Simulation summary

Compound; Symmetry; Theory; Remark; Result
bixbyite-type Fe2O3; -; r²SCAN+U; -; electron band mass 32.00 m_e
Zn2CuV; P4/mmm, tetragonal; PET-OMat-S (machine-learned potential); not the ground state; lowest zone-center optical phonon frequency (negative if imaginary) 124.1 cm-1
Mo4V3Ta; Pmmm, orthorhombic; GGA-PBEsol; -; "lowest zone-center optical phonon frequency (negative if imaginary) 100.1 cm-1; EPC constant λ 0.305; mean free path of electrons at 300 K 11.70 nm"
TaNa2CsSe4; I-42m, tetragonal; AK13; -; "mean high-frequency relative permittivity 3.461; polarization-averaged long-wavelength refractive index 1.860; double refraction (n_e − n_o) 0.028"